Calculated properties

* Ba2TaMoO6 (space group P4_2/mmc): r2SCAN meta-GGA magnetic moment per formula unit 0.00 μB
* VFe4Pt (space group F-43m): r2SCAN meta-GGA magnetic moment per formula unit 8.2 μB
* SrZn2O3 (space group Immm): r2SCAN0 magnetic moment 0.00 μB/formula unit
* Li2PrAlO4 (space group I-42m): DFT-LDA (remark: 4f moments left out) total spin moment per formula unit 0.00 μB
* Ra2Pd2Au (space group Cmcm): r2SCAN meta-GGA net moment 0.00 μB/formula unit
* Co2Ni2GeSi (space group P4mm): TM (remark: another spin order may be lower) magnetic moment 1.47 μB/formula unit
* VFeAl (space group I4mm): r2SCAN meta-GGA net magnetic moment 0.68 μB per formula unit
* CrMnPt6 (space group P4/mmm): DFT (PBEsol) (remark: other calculations of this phase find no net moment) M_tot 6.74 μB per formula unit
* MoSe (space group C2/m): r2SCAN meta-GGA magnetic moment 0.00 μB/formula unit
* BaCoSO (space group P2_1/m): HSEsol net moment 0.00 μB/formula unit
* SrCaPI (space group R3m): HSE06+D3 total spin moment per formula unit 0.00 μB
* MnAl2Te4 (space group P-42m): r2SCAN+rVV10 total spin moment 0.00 μB per formula unit
* Bi2WO6 (space group P2_12_12_1): HSE06 hybrid DFT total magnetic moment 0.00 μB per formula unit
* YSc2H6 (space group I4/mmm): r2SCAN meta-GGA M_tot 0.00 μB per formula unit
* Ti5FeSn3 (space group P6_3/mcm): DFT (PBE) magnetic moment 0.02 μB per formula unit
* HT-clinoenstatite MgSiO3: HSE06 hybrid DFT net magnetisation per formula unit 0.00 μ_B